Computed values

Q: What does r²SCAN give for RbNa2Cu3P2 (R-3m)?
A: The volume of the unit cell (hexagonal axes) is 489.1 Å³ and the number of formula units Z is 3.

Q: What does r2SCAN+rVV10 give for Al2SeS2 (P3m1)?
A: The volume of the unit cell is 103.5 Å³ and the number of atoms in the cell is 5.

Task: estimate the r²SCAN result for Ag1 Te1 Tl1 (P6̄m2).
Answer: volume of the unit cell 92.90 Å³ and number of formula units Z 1

Task: estimate the GAM result for As4 Ge1 Hg1 Mg1 Pb1 (C2).
Answer: volume of the unit cell (Z = 2) 475.8 Å³